Task: estimate the GGA-PBEsol result for ordered Ga<sub>0.5</sub>Al<sub>0.5</sub>N [R-3m, #166] (uniaxially strained by +1.6% along [11-20]).
Answer: calculated VBM–CBM gap 2.04 eV

Task: estimate the r2SCAN+D3(BJ) result for Ga3Al2As4Sb [R3m] (on the lattice of Ga3Al2P4Sb).
Answer: calculated VBM–CBM gap 0.61 eV

Task: estimate the HSE06+D3 result for BaFeF<sub>4</sub> [Cmc2<sub>1</sub>, #36].
Answer: calculated VBM–CBM gap 4.01 eV

Q: What does HSE give for MoAs<sub>2</sub>Te<sub>2</sub>O<sub>10</sub> [C2/c, #15]?
A: The calculated VBM–CBM gap is 3.73 eV.

Task: estimate the HISS result for ordered CdSnP<sub>1.5</sub>Sb<sub>0.5</sub> [C2, #5] ((010) biaxial strain, ε = +4.5%).
Answer: calculated VBM–CBM gap 0.77 eV

Task: estimate the WC result for ordered Cs<sub>0.5</sub>K<sub>0.5</sub>MgSb<sub>0.25</sub>P<sub>0.75</sub> [I4mm, #107].
Answer: calculated VBM–CBM gap 1.16 eV

Task: estimate the r2SCANh result for PbCu<sub>16</sub>Hg<sub>7</sub>Ge<sub>8</sub>S<sub>32</sub> [Cm, #8].
Answer: calculated VBM–CBM gap 1.19 eV

Q: What does HSE give for Cu<sub>3</sub>Se<sub>2</sub> [R32, #155] (lattice fixed to that of Pd<sub>3</sub>Se<sub>2</sub>)?
A: The calculated VBM–CBM gap is 0.00 eV.

Task: estimate the HSE result for CrZrO<sub>4</sub> [P2/c, #13].
Answer: calculated VBM–CBM gap 2.31 eV

Task: estimate the PBEsol+SOC result for MgTi<sub>2</sub>C [R3m, #160].
Answer: calculated VBM–CBM gap 0.00 eV

Q: What does HSE give for TiMo<sub>3</sub>Ga<sub>2</sub>C<sub>2</sub> [P3m1, #156]?
A: The calculated VBM–CBM gap is 0.00 eV.

Q: What does HSE give for Pd<sub>2</sub>RuTe<sub>2</sub> [Ibam, #72]?
A: The calculated VBM–CBM gap is 0.00 eV.

Task: estimate the HSE result for Cu<sub>2</sub>TiSe<sub>3</sub> [C2/m, #12].
Answer: calculated VBM–CBM gap 0.84 eV

Q: What does HSE12s give for ordered Si<sub>0.5</sub>Ge<sub>0.125</sub>Sn<sub>0.375</sub> [P2, #3] (remark: doubtful)?
A: The calculated VBM–CBM gap is 0.24 eV.

Q: What does r2SCAN+rVV10 give for BaLuAgSe<sub>2</sub>S [Cmcm, #63]?
A: The calculated VBM–CBM gap is 1.64 eV.

Q: What does GGA-PBEsol give for NbMoSSe<sub>3</sub> [P3m1, #156]?
A: The calculated VBM–CBM gap is 0.00 eV.